First-principles data

chalcopyrite AgGaS$_{2}$ (I$\bar{4}$2d), neutral Ga vacancy defect, Ga-rich chemical potentials
functional: r2SCAN
E$_{f}$ (unrelaxed): 5.38 eV
change in total magnetization: 1 Bohr magnetons

cubic Sr$_{3}$Sn$_{5}$S$_{12}$ (Ia$\bar{3}$d), neutral S vacancy defect, S-rich chemical potentials
functional: r²SCAN+rVV10
E$_{f}$ (unrelaxed): 2.01 eV
change in total magnetization: 0.0 Bohr magnetons

β-Y$_{2}$Si$_{2}$O$_{7}$ (C2/m), neutral Y vacancy defect, Y-rich chemical potentials
functional: r2SCAN
E$_{f}$ (unrelaxed): 17.02 eV
change in total magnetization: 3 Bohr magnetons

triclinic Ba$_{4}$MgAu (P$\bar{1}$), neutral Au vacancy defect, Au-rich chemical potentials
functional: r2SCAN
E$_{f}$ (unrelaxed): 1.86 eV

orthorhombic CaAuIn (Pnma), neutral Ca vacancy defect, Ca-rich chemical potentials
functional: r2SCAN
E$_{f}$ (unrelaxed): 2.67 eV

Zr3Pd4 (R-3), neutral Zr vacancy, Zr-rich
functional: r2SCAN
E$_{f}$ (unrelaxed): 2.96 eV
change in total magnetization: 0.0 Bohr magnetons

orthorhombic S$_{8}$O (Pca2$_{1}$), neutral O vacancy defect, O-rich chemical potentials
functional: r²SCAN+rVV10
E$_{f}$ (unrelaxed): 1.90 eV
change in total magnetization: 0.0 Bohr magnetons

CuWO3F2 (P21/m), neutral O vacancy, site 4f at 0.12 0.11 0.31, O-rich
functional: r2SCAN
remark: ends as F on O's site beside a vacancy of F
E$_{f}$ (unrelaxed): 5.62 eV

tetragonal ZrSnTe (P4/nmm), neutral Te vacancy defect, Te-rich chemical potentials
functional: r2SCAN
E$_{f}$ (unrelaxed): 3.48 eV
change in total magnetization: 0.0 Bohr magnetons

graţianite (Bi$_{2}$MnS$_{4}$), neutral Mn vacancy defect, 2a site (0, 0, 0), Mn-rich conditions
functional: r2SCAN
E$_{f}$ (unrelaxed): 3.34 eV
change in total magnetization: 5.2 Bohr magnetons

orthorhombic SrCaGe (Pnma), neutral Ca vacancy defect, Ca-rich chemical potentials
functional: r2SCAN
E$_{f}$ (unrelaxed): 3.08 eV

CaCuSeF (P4/nmm), neutral Se vacancy, Se-rich
functional: r2SCAN
E$_{f}$ (unrelaxed): 3.47 eV
change in total magnetization: 0.0 Bohr magnetons